DFT results

## InGaAs2 (P3m1)
PET-OMAD-S (machine-learned potential) results
volume of the conventional unit cell: 102.0 Å³
number of formula units Z: 1

## Co3RuNi4 (P4/mmm)
PBEsol results
cell volume V (8 atoms): 86.67 Å³

## TaPd7 (Fm-3m)
PET-OMat-S (machine-learned potential) results
unit-cell volume: 493.3 Å³
number of formula units Z: 4

## TaMoNiAl (F-43m)
r2SCAN results
unit-cell volume: 234.4 Å³
number of formula units Z: 4